Calculated properties

Ga8As3Sb5 (space group P3m1) by DFT (r2SCAN) → volume of the conventional unit cell 425.5 Å³, number of atoms in the cell 16
Ag2SO4F (space group C2) by r2SCAN+rVV10 → conventional cell volume 199.7 Å³, number of formula units Z 2
ScCu3 (space group I4/mmm) by r2SCAN+SOC → volume of the conventional unit cell 111.0 Å³, number of atoms in the cell 8, volume per atom 13.87 Å³
Zn2PdLa (space group R3m) by DFT (r2SCAN) → volume of the conventional unit cell (hexagonal axes, Z = 3) 254.6 Å³
CdSc2S4 (space group Fd-3m) by PBE0 → volume of the conventional unit cell 1249 Å³, number of atoms in the cell 56
InNiTh (space group P-62m) by DFT (r2SCAN) → cell volume (Z = 3) 192.9 Å³, volume per atom 21.43 Å³
GaInS2 (space group Cm) by DFT (LDA) → unit cell volume 164.4 Å³, number of formula units Z 2
NiV5 (space group Cmmm) by vdW-DF3-opt1 → unit cell volume 149.3 Å³, number of atoms in the cell 12, volume per atom 12.44 Å³
ZnAg5 (space group R32) by DFT (r2SCAN) → volume of the conventional unit cell (hexagonal axes, 18 atoms) 301.5 Å³
CsCl-type InLa (space group Pm-3m) by DFT (LDA) → volume of the unit cell (Z = 1) 57.22 Å³
Ta2FeCoNi4 (space group Cmmm) by hybrid DFT (HSE06) (remark: doubtful: the cell isn't fully relaxed) → volume of the conventional unit cell (Z = 2) 204.0 Å³
Ni9PrSi2 (space group I41/amd) by DFT-PBE → unit-cell volume 599.0 Å³, number of formula units Z 4
GaIn2NAs2 (space group Imm2) by DFT-PBEsol → cell volume V (Z = 2) 256.4 Å³
cubic perovskite SrNbO3 (space group Pm-3m) by CHGNet 0.3.0 (machine-learned potential) → cell volume (5 atoms) 68.29 Å³
2H-GaSb by DFT-PBEsol → cell volume 114.1 Å³, number of formula units Z 2
Zr2Se (space group P63/mmc) by PET-MAD-S 1.6 (machine-learned potential) → unit cell volume (6 atoms) 132.5 Å³
AgY2KSe4 (space group Cmcm) by r2SCAN+rVV10 → unit cell volume (32 atoms) 842.9 Å³
Mo (space group P6/mmm) by PET-OMAD-S (machine-learned potential) → volume of the conventional unit cell 46.71 Å³, number of atoms in the cell 3, volume per atom 15.57 Å³
Al2RbCsTe4 (space group C2/c) by r2SCAN+rVV10 → volume of the unit cell 2445 Å³, number of formula units Z 8
Mg3Sb2 (space group P-3m1) by DFT-PBEsol → volume of the conventional unit cell (Z = 1) 129.1 Å³
pyrite-type MgO2 by hybrid DFT (HSE06) → conventional cell volume 112.9 Å³, number of formula units Z 4
SnZnCs2Te2Se2 (space group C2) by GAM → volume of the unit cell (Z = 2) 637.4 Å³
trigonal Te (space group P3121) by MS2 → unit cell volume (3 atoms) 98.15 Å³
MgAs2O6 (space group P42/mnm) by DFT-PBE → cell volume 176.9 Å³, number of formula units Z 2, volume per atom 9.830 Å³
Ir3La (space group R-3m) by DFT-PBE → cell volume (hexagonal axes) 677.2 Å³, number of formula units Z 9
SnO (space group P213) by DFT (r2SCAN) → unit cell volume (8 atoms) 145.3 Å³
Tl4PbI6 (space group P4/mnc) by r2SCAN+rVV10 → unit-cell volume 846.8 Å³, number of formula units Z 2, volume per atom 38.49 Å³
CsCl-type AlRh by DFT (r2SCAN) → volume of the conventional unit cell 26.38 Å³, number of formula units Z 1
PbLi2O3 (space group C2/c) by DFT-PBE → volume of the conventional unit cell (24 atoms) 267.8 Å³
ZnMg2O3 (space group P-3m1) by DFT (r2SCAN) → unit cell volume (12 atoms) 113.2 Å³, volume per atom 9.436 Å³
ordered Cd0.5Hg0.5S0.25Se0.75 (space group Amm2) by DFT (r2SCAN) → unit cell volume 454.3 Å³, number of atoms in the cell 16, volume per atom 28.39 Å³
CsSc(SO4)2 (space group P-3m1) by r2SCAN+rVV10 → unit-cell volume 199.8 Å³, number of atoms in the cell 12, volume per atom 16.65 Å³